DFT results

SnTa2 (space group I4/mmm, #139) by HSE06 -> lowest optical phonon at the zone centre (negative if imaginary) 154.4 cm⁻¹
HgCu2SiSeS2Te (space group Cm, #8), -1.5% strain applied along the [100] axis by HSE06 -> lowest optical phonon at the zone centre (negative if imaginary) 20.91 cm⁻¹
CoRhRu2 (space group P2/m, #10) by PBEsol -> lowest optical phonon at the zone centre (negative if imaginary) 98.87 cm⁻¹, electron-phonon coupling constant λ 0.476, electrons' mean free path at 300 K 5.648 nm
InCsS2 (space group R-3m, #166) by PET-OMAD-S (machine-learned potential) -> lowest optical phonon at the zone centre (negative if imaginary) 55.03 cm⁻¹, mean lattice thermal conductivity at 300 K 1.783 W/(m K), lattice thermal conductivity across the c axis at 300 K 1.821 W/(m K), lattice thermal conductivity along the c axis at 300 K 1.707 W/(m K), mean lattice thermal conductivity at 300 K with a single isotope of each element 1.784 W/(m K)
CdAg2GeTe4 (space group I-42m, #121) by PBEsol -> lowest optical phonon at the zone centre (negative if imaginary) 27.23 cm⁻¹
LaSr3Se4 (space group Cmmm, #65) by MACE-MPA-0 (machine-learned potential) -> lowest optical phonon at the zone centre (negative if imaginary) 66.74 cm⁻¹
W2HfSiC4 (space group P3m1, #156) by r2SCAN -> lowest optical phonon at the zone centre (negative if imaginary) 69.67 cm⁻¹
RuHf2 (space group P-3m1, #164) by r2SCAN -> lowest optical phonon at the zone centre (negative if imaginary) 84.22 cm⁻¹
GaZrSc (space group I4mm, #107) by r2SCAN -> lowest optical phonon at the zone centre (negative if imaginary) 148.3 cm⁻¹
CuV2 (space group Fmmm, #69), constrained to the V2Pd lattice by HSE06 -> lowest optical phonon at the zone centre (negative if imaginary) 110.5 cm⁻¹
Cu7Pb (space group Fm-3m) by PET-OMAD-S (machine-learned potential) -> lowest optical phonon at the zone centre (negative if imaginary) 64.83 cm⁻¹
WAlInO6 (space group P-31c, #163) by r2SCAN+D3(BJ)-ATM -> lowest optical phonon at the zone centre (negative if imaginary) 105.6 cm⁻¹, mean electronic relative permittivity 4.595, long-wavelength refractive index (mean over directions) 2.144, birefringence (extraordinary less ordinary index) -0.110